DFT results

[SevenNet-l3i5 (machine-learned potential)] ScMnGe (P4/nmm, No. 129): cell volume (6 atoms) = 101.6 Å³, volume per atom = 16.93 Å³
[r2SCAN+rVV10] C16H16N2O (P2_1, No. 4): cell volume V = 644.7 Å³, number of formula units Z = 2
[rev-vdW-DF2] TiAl3O6 (R3): unit cell volume (hexagonal axes) = 275.4 Å³, number of formula units Z = 3
[PET-OMat-S+D3(BJ) (machine-learned potential)] In2B3N5 (I-4m2, No. 119): unit-cell volume = 180.9 Å³, number of atoms in the cell = 20, volume per atom = 9.046 Å³
[PET-OMAD-S (machine-learned potential)] NbW2 (I4/mmm, No. 139): unit-cell volume (6 atoms) = 97.69 Å³
[r2SCAN] Sr2SiO4 (Pnma): unit-cell volume (Z = 4) = 448.8 Å³
[r2SCAN] Co6PtNi (P-6m2, No. 187): cell volume (Z = 1) = 90.90 Å³, volume per atom = 11.36 Å³
[r2SCAN] Sc4InSeS2 (P2/m, No. 10): unit-cell volume = 160.4 Å³, number of atoms in the cell = 8
[PET-OMat-S+D3(BJ) (machine-learned potential)] Al3P2As (Pmn21): unit cell volume (Z = 2) = 252.5 Å³, volume per atom = 21.05 Å³
[PBEsol] NaFeO6Br (P312, No. 149): volume of the conventional unit cell (9 atoms) = 106.2 Å³
[PBE] tin(II) fluoride (P4_12_12, No. 92) (remark: doubtful): unit cell volume = 239.9 Å³, number of atoms in the cell = 12
[r2SCAN] GdPdP (P63/mmc): volume of the unit cell = 115.1 Å³, number of atoms in the cell = 6, volume per atom = 19.19 Å³
[r2SCAN] V2Pd (Cmmm, No. 65): unit-cell volume (12 atoms) = 165.7 Å³
[rVV10] ScCl2Br (C2/m, No. 12): conventional cell volume (16 atoms) = 437.3 Å³
[r2SCAN] PbBr2 (P-3): cell volume = 329.7 Å³, number of formula units Z = 3, volume per atom = 36.63 Å³
[rVV10] C18H12N2Te2 (C2, No. 5): conventional cell volume (Z = 2) = 765.4 Å³
[PBEsol] Cd5SeTe4 (R3m, No. 160): unit cell volume (hexagonal axes) = 989.4 Å³, number of atoms in the cell = 30, volume per atom = 32.98 Å³
[PBE] L12 LuPt3: unit-cell volume = 68.26 Å³, number of atoms in the cell = 4
[r2SCAN+rVV10] Pd3Pb (Pm-3m, No. 221): unit cell volume = 66.57 Å³, number of atoms in the cell = 4
[r2SCAN+D3(BJ)] orthorhombic SiSe2 (Ibam): unit-cell volume (12 atoms) = 335.7 Å³, volume per atom = 27.97 Å³
[r2SCAN] Y5Ni2Pd (I4/mcm): cell volume V = 745.0 Å³, number of atoms in the cell = 32, volume per atom = 23.28 Å³
[r2SCAN] NaBa3Y3Si6O20 (Ama2, No. 40): unit-cell volume = 1921 Å³, number of atoms in the cell = 132
[r2SCAN+D3(BJ)] Ba2SH2 (P-3m1, No. 164): unit cell volume = 127.7 Å³, number of atoms in the cell = 5, volume per atom = 25.54 Å³
[r2SCAN] vanadyl molybdate (P4/n, No. 85): cell volume (Z = 2) = 188.3 Å³